compound  symmetry  method  remark  bulk over shear modulus  longitudinal sound speed [km/s]  transverse sound speed [km/s]  mean sound speed [km/s]  Debye temperature [K]  minimum lattice thermal conductivity [W/(m K)]  expt.
TlMo2O2Cl7  Pmmn  r2SCAN+U+rVV10  -  1.80  2.69  1.52  1.69  174  0.38  -
Ti4CdCu3O12  Im-3  r2SCAN  -  2.08  8.20  4.44  4.95  683  2.0  -
beta-MoO3  P21/c  r2SCAN  -  0.81  4.41  3.01  3.28  409  1.0  MoO3 (Pnma): Debye temperature = 340 K (calorimetric, specific heat)
AuAg3La2  Pmm2  r2SCAN  metallic, and in good metals electrons carry most of the heat  3.88  3.13  1.37  1.55  158  0.39  -
Th3SnN3  C2/m  r2SCAN  metallic, and in good metals electrons carry most of the heat  2.37  4.25  2.21  2.47  263  0.61  -
Mg2Ag2Ga  C2/m  r2SCAN  metallic, and in good metals electrons carry most of the heat  2.22  4.29  2.28  2.54  288  0.71  -
TaMn2Ga5  I4/mmm  r2SCAN  metallic, and in good metals electrons carry most of the heat  1.80  4.68  2.64  2.94  357  0.92  -
PdMg6O8  Fm-3m  r2SCAN  -  1.38  8.29  5.03  5.56  769  2.2  -
WCuO3F2  P2_1/m  r2SCAN  -  1.75  4.82  2.75  3.05  390  1.1  -
Zn17MgLa  R3m  r2SCAN  metallic, and in good metals electrons carry most of the heat  1.87  4.47  2.50  2.78  330  0.84  -
PtTe2 (platinum ditelluride)  R-3m  r2SCAN+rVV10  metallic, and in good metals electrons carry most of the heat  2.10  2.68  1.44  1.61  160  0.34  -
Zr3SnN  Cmcm  r2SCAN  metallic, and in good metals electrons carry most of the heat  2.05  5.69  3.09  3.45  389  0.95  -
Sc5Sb3S  P63/mcm  r2SCAN  metallic, and in good metals electrons carry most of the heat  1.61  5.39  3.14  3.48  374  0.85  -
GaAg2Ca3  P4/mmm  r2SCAN  metallic, and in good metals electrons carry most of the heat  1.97  3.90  2.15  2.39  244  0.54  -
TiVRh  Cmmm  r2SCAN  metallic, and in good metals electrons carry most of the heat  2.15  5.97  3.20  3.57  438  1.2  -
BaCuO2 (barium cuprate)  Cmcm  r2SCAN  -  2.42  4.83  2.49  2.79  327  0.84  -
Mg5PdGa4  P4/mmm  r2SCAN  metallic, and in good metals electrons carry most of the heat  3.68  4.19  1.87  2.11  240  0.64  -
Ba2AgAu3Al4  P-4m2  r2SCAN  metallic, and in good metals electrons carry most of the heat  3.29  3.53  1.64  1.85  194  0.47  -
Ga6FeTb4Ge6  Im-3m  r2SCAN  metallic, and in good metals electrons carry most of the heat  2.08  4.10  2.22  2.47  278  0.67  -
alpha-AgVO3  C2/c  r2SCAN  -  4.25  3.39  1.43  1.62  198  0.59  -
Sb4O5F2  P2_1/c  r2SCAN+rVV10  -  1.73  2.87  1.64  1.82  209  0.51  -
CaTiPd6  P4/mmm  r2SCAN  metallic, and in good metals electrons carry most of the heat  2.73  4.66  2.31  2.60  307  0.82  -
NbZr2ScO  P4/mmm  r2SCAN  metallic, and in good metals electrons carry most of the heat  1.93  6.06  3.35  3.74  427  1.0  -
Rh3Sr  R-3m  r2SCAN  metallic, and in good metals electrons carry most of the heat  3.31  4.46  2.07  2.33  263  0.69  -